r2SCAN+U predicts that Ca$_5$VO$_6$ [#12] has a mean local plus induced spin moment per V atom of 3 Bohr magnetons.
r2SCAN meta-GGA predicts that BeCdGe$_2$P$_4$(001) [#82] (terminated by a half-occupied layer of P over CdGe and, on the other side, terminated by a half-occupied layer of P over BeGe) has an average surface formation energy of 0.94 J/m2, a height of occupied surface states above the valence-band maximum (VBM) of 0.17 eV, an offset of the empty surface band minimum below the bulk CBM of 0.59 eV and an azimuthally averaged mean surface stress (tensile > 0) of 1.2 N/m.
r2SCAN meta-GGA predicts that Zr4NiZn [I422] has an occupation n_4d per Zr atom of 3.2, a centre of gravity of the occupied Zr 4d states with respect to the Fermi energy of -1.37 eV, an occupation n_3d per Ni atom of 8.8, a centre of gravity of the occupied Ni 3d states with respect to the Fermi energy of -2.18 eV, an occupation n_3d per Zn atom of 9.9 and a centre of gravity of the occupied Zn 3d states with respect to the Fermi energy of -7.35 eV.
DD-RSH-CAM predicts that KBa$_2$BiO$_5$ [#71] ((010) biaxial strain, ε = -1.5%) has a calculated E$_{gap}$ of 4.64 eV.
r2SCAN meta-GGA predicts that CaAgAs [Pnma] has an elastic modulus c$_{44}$ of 43.1 GPa, an elastic modulus c$_{55}$ of 34.3 GPa and an elastic modulus c$_{66}$ of 38.0 GPa.
r2SCAN meta-GGA predicts that Mg3PtAl3Si2 [P-62m] has an intensity reflection coefficient at 450 nm of 53 %, an intensity reflection coefficient at 550 nm of 58 %, an intensity reflection coefficient at 633 nm of 60 % and an intensity reflection coefficient at 650 nm of 59 %.
MS-PBEl predicts that KCdTlCl$_6$ [#149] has a conduction-band effective mass of 1.13 m₀.
r2SCAN+rVV10 shifted to the HSE06 gap gives AgCuCl6 [P-1] a long-wavelength limit of the optical refractive index n$_∞$ of 2.23, an ion-clamped dielectric constant of 4.97, a static electronic birefringence of 1.140, a birefringence (λ = 589 nm) of 1.916, a direct absorption edge (α = 1 μm⁻¹) of 1.67 eV and a calculated absorption onset relative to the band gap of 0.05 eV.